DFT results

Compound  Symmetry  Functional  Remark  Result
Ni2In-type NiFeGe  -  PET-OMat-S (machine-learned potential)  -  unit-cell volume 72.84 Å³; number of atoms in the cell 6
monoclinic Ba6Te4O12Cl4  C2/m  DFT-r2SCAN  -  unit cell volume (52 atoms) 1119 Å³
monoclinic Ag4Ni7  C2/m  DFT-PBEsol  -  cell volume (Z = 2) 278.9 Å³
Fe  Fm-3m  DFT-PBE  doubtful  unit cell volume 41.37 Å³; number of atoms in the cell 4